{"compound": "Ba4SiP", "space_group": "P4/mmm", "method": "PBEsol", "remark": "doubtful", "resistivity from phonons at 300 K (in the basal plane) [μΩ cm]": 96.06, "resistivity from phonons at 300 K (along c) [μΩ cm]": 109.7, "electron-phonon coupling constant λ": 0.322, "electrons' mean free path at 300 K [nm]": 3.580}
{"compound": "ScIr₂Ga₄", "space_group": "R3̄m, no. 166", "method": "r2SCAN", "resistivity from phonons at 300 K (in the basal plane) [μΩ cm]": 17.20, "resistivity from phonons at 300 K (along c) [μΩ cm]": 46.05, "electron-phonon coupling constant λ": 0.630, "electrons' mean free path at 300 K [nm]": 5.513}